First-principles data

orthorhombic Al3Fe7H2 [Cmmm, orthorhombic] by DFT (r2SCAN) -> Fermi-level DOS projected onto Fe 3d orbitals (per eV per Fe atom) 0.59, Fermi-level DOS projected onto Al 3p orbitals (per eV per Al atom) 0.28, Fermi-level DOS projected onto H 1s orbitals (per eV per H atom) 0.026
β-Ga2O3 [C2/m], Al on Ga's site next to Be on Ga's site by hybrid DFT (HSE06) -> association energy for Fermi level at the host's own trapped hole's level (isolated defects minus complex) 0.01 eV, association energy for EF at midgap (isolated defects minus complex) -0.02 eV, association energy for EF at the CBM (isolated defects minus complex) -0.02 eV, association energy for neutral pair from neutral constituents (isolated defects minus complex) -0.01 eV
tetragonal Ni4CaSiP2 [P4/mmm, tetragonal] by DFT (LDA) -> density of states within about 0.2 eV of the Fermi energy 0.560 states/eV per atom
monoclinic Ag2Mg3Sr2 [C2/m, monoclinic], Au replacing Mg (next to 4 Ag and 2 Mg), substitution level 1/12 by DFT (r2SCAN) -> density of states within about 0.4 eV of the Fermi energy 0.500 states/eV per atom
Er2Ge2O7 [P41212] by DFT (r2SCAN) -> shear modulus 66.7 GPa, E 175 GPa, ν 0.31, volumetric mass density 7.00 g/cc, bulk modulus B 156 GPa, universal anisotropy 0.55 [experimental value: density = 6.94 g/cm³ (single crystal, X-ray density, X-ray diffraction)]
Na2InAlSn4 [P21] by r²SCANh -> calculated band gap 0.85 eV
AlIn3S4 [Pm] by DFT (PBEsol) -> conduction-band effective mass 0.32 mₑ
AlAs(110)/CdSiAs2(110) interface, coincidence cell 3 by r²SCAN+rVV10 (remark: this method missed its lab check) -> VBO (film relative to the substrate) -0.30 eV, CBO (film relative to the substrate) 0.26 eV